Simulation summary

With LDA+SOC, we obtain for IrRhCdPb (F-43m, #216) a unit cell volume (16 atoms) of 265.9 Å³.

With PBEsol, we obtain for WCr3O8 (Cmmm, #65) a unit cell volume of 239.7 Å³ and a number of formula units Z of 2.

With r²SCAN+rVV10, we obtain for ordered SnS0.25Se0.75 (Pm, #6) a unit cell volume (8 atoms) of 213.6 Å³ and a volume per atom of 26.70 Å³.

With LDA, we obtain for Co4Pt5In (P4/mmm, #123) a unit cell volume (Z = 1) of 134.1 Å³.

With PBEsol, we obtain for HfZrCSi (Pm, #6) a unit cell volume of 121.8 Å³ and a number of atoms in the cell of 8.

With PET-OMat-S (machine-learned potential), we obtain for ZrCo2 (Fd-3m, #227) a unit cell volume of 328.4 Å³ and a number of formula units Z of 8.

Calculations on potassium tetraselenoantimonate (R3c, #161) with r²SCAN+rVV10 yield a unit cell volume (hexagonal axes, Z = 6) of 1508 Å³.

Calculations on CuAu-type NbIr with HSE06+D3 yield a unit cell volume (Z = 1) of 30.10 Å³.

Calculations on KHBr4 (Cm, #8) with r2SCAN yield a unit cell volume of 361.0 Å³ and a number of formula units Z of 2.

With optB86b-vdW, we obtain for Ru2GeGa (P4/mmm, #123) a unit cell volume of 54.60 Å³ and a number of formula units Z of 1.

Calculations on YPd2ZnGa2 (P-3m1, #164) with PET-OMat-S (machine-learned potential) yield a unit cell volume (6 atoms) of 107.6 Å³ and a volume per atom of 17.93 Å³.

With r2SCAN, we obtain for YMnGe3 (P63/mmc) a unit cell volume of 187.0 Å³, a number of atoms in the cell of 10 and a volume per atom of 18.70 Å³.

Calculations on Ca3Mo2O7 (I4/mmm) with PBEsol yield a unit cell volume (Z = 2) of 298.2 Å³.

With BEEF-vdW, we obtain for Cs2CdSnI6 (Fm-3m, #225) a unit cell volume of 1931 Å³ and a number of formula units Z of 4.

With PET-MAD-S 1.6 (machine-learned potential), we obtain for Cs4Ca4SbPAs2 (I4mm) a unit cell volume of 916.1 Å³, a number of formula units Z of 2 and a volume per atom of 38.17 Å³.

Calculations on NaCl-type thorium monoantimonide with r2SCAN yield a unit cell volume (Z = 4) of 259.1 Å³.

Calculations on Ag9Cu (P4/mmm) with PET-OMat-S (machine-learned potential) yield a unit cell volume (10 atoms) of 172.4 Å³ and a volume per atom of 17.24 Å³.

Calculations on BaNiSnSb (Cmcm, #63) with MACE-MPA-0 (machine-learned potential) yield a unit cell volume of 424.7 Å³ and a number of atoms in the cell of 16.

With r²SCAN+rVV10, we obtain for La6As2N (P2_1/c, #14) a unit cell volume (Z = 2) of 506.7 Å³.

With optPBE-vdW, we obtain for Sn2TeS2 (C2/m, #12) a unit cell volume (20 atoms) of 549.6 Å³ and a volume per atom of 27.48 Å³.

Calculations on C2H4N2O2 (P21/c) with r²SCAN+D3(BJ) yield a unit cell volume (20 atoms) of 173.5 Å³.

Calculations on NaVO2(OH)2 (Pbcn, #60) with r2SCAN yield a unit cell volume of 361.3 Å³ and a number of formula units Z of 4.

Calculations on ditantalum boride (I4/mcm, #140) with PBEsol yield a unit cell volume (Z = 4) of 160.6 Å³.

Calculations on FeB-type LaSi (Pnma) with PBE+D3 yield a unit cell volume (8 atoms) of 197.7 Å³ and a volume per atom of 24.71 Å³.